DFT results

Compound & Space group & Functional & Remark & Net magnetic moment [μB per formula unit] \\
\hline
Sb$_{2}$O$_{2}$ICl & Cm & r2SCAN+rVV10 & - & 0.00 \\
Sr2CuWO6 & I4/m & r2SCAN+U & - & 0.00 \\
Mg-In compound Mg$_{5}$In$_{2}$ & Ibam & r2SCAN & - & 0.00 \\
Ba-Ni-Sn compound Ba$_{3}$Ni$_{4}$Sn$_{8}$ & C2/m & PBE & - & 0.00 \\
copper iridium oxide (CuIr$_{2}$O$_{5}$) & Pmma & r2SCAN & - & 0.00 \\
cobalt nickel oxide (Co$_{3}$Ni$_{2}$O$_{8}$) & C2/m & HSE06 & other calculations of this phase find no net moment & 5.00 \\
V4O7 & P-1 & r2SCAN & - & 6.00 \\
palladium tantalum sulfide (Pd$_{2}$TaS$_{4}$) & P4/mmm & rev-vdW-DF2 & - & 0.00 \\
barium iron tantalum oxide (Ba$_{4}$FeTaO$_{8}$) & Cmmm & r2SCAN+U & - & 0.00 \\
La-Rh-Cu compound La$_{2}$Rh$_{3}$Cu & R-3m & r2SCAN & - & 0.00 \\
LiRhSeS & P3m1 & r2SCAN & - & 0.00 \\
strontium hafnium oxide (Sr$_{6}$HfO$_{8}$) & Fm-3m & HSE06 & - & 0.00 \\
Sc-Zr-Ti-Co compound Sc$_{3}$ZrTi$_{2}$Co$_{6}$ & Cmmm & PBEsol & doubtful: two programs disagree under PBEsol; another spin order may be lower & 2.86 \\
rubidium manganese tin chloride (Rb$_{3}$Mn$_{2}$SnCl$_{9}$) & P-3m1 & r2SCAN+U+rVV10 & - & 0.00 \\
trigonal sodium ruthenium fluoride NaRuF6 & P312 & HSE06 & another spin order may be lower & 3.00 \\
C$_{12}$H$_{18}$Mn$_{3}$N$_{4}$O$_{18}$ & P-1 & r2SCAN+U+rVV10 & - & 5.00 \\